Simulation summary

Zr2GeSiO8 (I-4, No. 82) by r²SCAN (remark: doubtful) -> conduction-band effective mass 2.11 mₑ
Ga2AlP3 (Cm, No. 8), external pressure of 2 GPa by r²SCAN (remark: doubtful) -> conduction-band effective mass 0.29 mₑ
Freon 12 (CCl2F2) (Fdd2, No. 43) by HSE06+D3 -> conduction-band effective mass 2.83 mₑ
TlY(AsO4)2 (I-4m2, No. 119) by r²SCAN -> conduction-band effective mass 0.37 mₑ
BaSrAuO2I (C2/m, No. 12) by TASK (remark: doubtful) -> conduction-band effective mass 0.71 mₑ
Ge4SSe2Te (P4mm, No. 99) by r²SCAN (remark: doubtful: the gap is so narrow that the bands may be inverted) -> conduction-band effective mass 0.20 mₑ
CsRb2PdCl5 (P4/mbm) by r2SCAN+rVV10 -> conduction-band effective mass 7.30 mₑ
Li2PbOsCl8 (P-1, No. 2) by r2SCAN+rVV10 -> conduction-band effective mass 11.00 mₑ